Task: estimate the OFR2 result for Hf2PdCu2 [P4/mbm].
Answer: density of states N(E) averaged over approximately EF ± 0.4 eV 0.755 states/eV per atom

Task: estimate the r2SCAN meta-GGA result for SrPd₄In₆ [P6̄m2, no. 187].
Answer: 400–700 nm absorption cross section per volume of a sphere in water in the small-particle limit 24 μm²/μm³ and 700–1350 nm absorption cross section per volume of a sphere in water in the small-particle limit 3.4 μm²/μm³

Task: estimate the r2SCAN+rVV10 and r2SCAN result for AgIn5Se4S4 [P-42m] (remark: signs depend on the cell's orientation).
Answer: piezoelectric strain constant d14 14.1 pC/N and piezoelectric strain constant d36 10.5 pC/N

Q: What does r2SCAN+rVV10 give for TlCeS₂ [R3̄m, no. 166]?
A: The mean net atomic charge of Tl from Bader analysis is 0.60 e, the mean net atomic charge of Ce from Bader analysis is 1.87 e and the mean net atomic charge of S from Bader analysis is -1.23 e.

Task: estimate the r2SCAN shifted to the HSE06 gap + spin-orbit coupling result for LuSb₂O₄I [P4/mmm, no. 123].
Answer: n∞ 2.61, optical permittivity ε_opt 6.82, index of refraction at 589 nm 2.93, static electronic birefringence 0.101, birefringence at a wavelength of 589 nm 0.058 and direct absorption edge (α = 1 μm⁻¹) 1.85 eV

Q: What does r2SCAN meta-GGA give for Ta₄NiAl [P4/mcc, no. 124]?
A: The modulus of rigidity is 117 GPa and the Young's modulus of elasticity is 296 GPa.

Task: estimate the r2SCAN meta-GGA result for Ba₂MgAg₄Zn₃ [P4̄m2, no. 115].
Answer: bulk elastic modulus 47 GPa

Q: What does r2SCAN+U give for La₅Ti₄O₁₅ [P2₁/c, no. 14]?
A: The stiffness coefficient c11 is 272 GPa, the stiffness coefficient c12 is 132 GPa, the stiffness coefficient c13 is 101 GPa, the stiffness coefficient c22 is 294 GPa, the stiffness coefficient c23 is 99.2 GPa and the stiffness coefficient c33 is 232 GPa.

Task: estimate the r2SCAN meta-GGA result for Ba₄PdTi₂O₁₀ [Cmce, no. 64] (at 300 K).
Answer: 100 × F_cubic/F_harmonic at classical thermal displacements 16, four-phonon scattering as a percentage of all scattering of heat-carrying phonons 14 and coherences' conductivity κC as a percentage of total lattice thermal conductivity 23

Q: What does r2SCAN+rVV10 shifted to the HSE06 gap give for Pb₃As₂Te₂S₄ [R3̄m, no. 166]?
A: The calculated energy difference ΔE (absorption onset minus band gap) is 0.22 eV, the direct absorption edge (α = 10 μm⁻¹) is 1.53 eV, the absorption coefficient at 589 nm from direct transitions is 49 per μm and the maximum theoretical PV efficiency for a 0.5-micrometer-thick absorber (direct absorption only) is 17.2 %.

Task: estimate the r2SCAN+U+rVV10 result for RbBiNiBr₆ [P312, no. 149].
Answer: abs(m_spin) on Ni (SOC) 1.66 μ_B and net μ_spin (SOC) 2.00 μB per formula unit

Task: estimate the r2SCAN meta-GGA result for a (112̄6)-oriented surface of Sr₄Ti₃Nb₂O₁₅ [R3̄m, no. 166] (remark: perhaps lowered by a distortion).
Answer: surface energy σ 1.3 J/m²

Task: estimate the r2SCAN meta-GGA result for Gd₂Hf₂O₇ [C2/m, no. 12].
Answer: Gd-site Vzz -14.5 ×10²¹ V/m², Gd-site field-gradient asymmetry parameter 0.41, abs(CQ) for Gd 444 MHz, highest Gd NQR frequency 228 MHz, Hf-site Vzz -7.86 ×10²¹ V/m² and Hf-site field-gradient asymmetry parameter 0.74

Q: What does r2SCAN+rVV10 give for TiTaSe4 [P2/m]?
A: The modulus of rigidity is 21.8 GPa, the Young's modulus of elasticity is 55.1 GPa, the Poisson ratio (ν) is 0.27, the density ρ is 6.65 g/cm^3, the bulk modulus under hydrostatic loading is 32.9 GPa and the Ranganathan–Ostoja-Starzewski anisotropy index is 7.2.

Task: estimate the HSE06 hybrid DFT result for Co₂AsP [Pmn2₁, no. 31].
Answer: maximum absolute local magnetic moment on Co (atomic-sphere integration) 1.18 μ_B

Task: estimate the r2SCAN meta-GGA result for NbCoGe [F-43m] (at 300 K).
Answer: median mean free path of heat-carrying phonons 53 nm, κ-weighted median phonon speed 3.3 km s⁻¹ and median lifetime of the phonons responsible for heat conduction 14 ps

Task: estimate the r2SCAN meta-GGA result for Sc₂Zr [Cmcm, no. 63].
Answer: unscreened plasma energy of the conduction electrons 2.88 eV, minimum principal-axis bare plasma energy ħω_p,min 2.09 eV, position of the lowest plasmon resonance 8.18 eV, −Re(ε)/Im(ε) at a wavelength of 633 nm 0.04, αs (opaque sample) 43 % and visible transmittance T_vis at a film thickness of 10 nm 21 %

Task: estimate the HSE06+D3 result for alpha-As2Te3 [C2/m] (-2% biaxial strain in the (001) plane).
Answer: calculated direct gap Eg,dir 0.884 eV, strain energy 4.480 meV atom⁻¹ and mean in-plane stress σ∥ (positive = tensile) -1.394 GPa
Experimentally, unstrained As2Te3 (monoclinic, C2/m) has a band gap of 1.0 eV (0 K).

Task: estimate the r2SCAN meta-GGA result for a (101)-oriented surface of Li₂PtO₂ [Immm, no. 71].
Answer: surface ionization energy 3.6 eV

Task: estimate the r2SCAN+U result for Ga₄VO₈ [C2/m, no. 12].
Answer: volume 11 Å3/atom

Q: What does r2SCAN+rVV10 give for Cs₂TlBr₃ [C2/m, no. 12]?
A: The energy above the convex hull is 49 meV atom⁻¹, the atomization energy per atom is 3.03 eV per atom, the density ρ is 4.57 g/cm^3 and the DFT+SOC formation energy is -1.612 eV per atom.

Q: What does r2SCAN meta-GGA give for FePd₉Te₂ [P4/mmm, no. 123]?
A: The calculated energy gap is 0.0 eV.

Task: estimate the r2SCAN+rVV10 result for Nb₂PtSe₄S₂ [C2/m, no. 12].
Answer: calculated monolayer band gap 0.00 eV

Q: What does r2SCAN+rVV10 give for P42/mnm MoO2(100) on P4/ncc Sr3SiO5(110)?
A: The minimum distance across the interface d_min is 1.72 Å and the interface dipole is 3.85 eV.

Task: estimate the HSE06 hybrid DFT result for Sn substituting for Te in wurtzite CdTe [P6₃mc, no. 186] (1 in 18).
Answer: energy of substitution 3.1 eV

Task: estimate the r2SCAN meta-GGA result for Rb₃YF₇ [Cm, no. 8].
Answer: spontaneous magnetization 0.053 T

Task: estimate the DFT-LDA result for RhCu₃ [Cmmm, no. 65].
Answer: density of states N(E) averaged over approximately EF ± 0.2 eV 0.689 states/eV per atom and average Fermi velocity 3.978 10⁵ m/s

Task: estimate the r2SCAN+rVV10 result for Cu6Ga3P10 [P-4m2] (no spin).
Answer: formation enthalpy -0.1 eV per atom

Task: estimate the HSE06 hybrid DFT result for ZnCoF4 [C2/c].
Answer: calculated energy gap 4.9 eV

Q: What does PBEsol+DMFT at 600 K with a fixed double counting, paramagnetic give for MnCo [P4/mmm] (double counting: fixed, bands: pbesol, kelvin: 600)?
A: The calculated paramagnetic-phase band gap from dynamical mean-field theory is 0.0 eV, the mass enhancement m*/m from DFT+DMFT is 2.39, the DMFT-calculated electronic heat capacity coefficient per f.u. is 22.0 mJ/(mol K²), the largest screened local moment along one axis from paramagnetic DMFT is 1.24 μ_B and the maximum DMFT instantaneous local moment √⟨m_z²⟩ is 2.37 μ_B.

Task: estimate the r2SCAN meta-GGA result for Ca₂Sn₃O₈ [P6₃mc, no. 186].
Answer: isochoric specific heat capacity (298 K) 0.443 J g⁻¹ K⁻¹

Q: What does HSE06 hybrid DFT give for Mg2OSe [Pmmn]?
A: The calculated energy gap is 3.6 eV.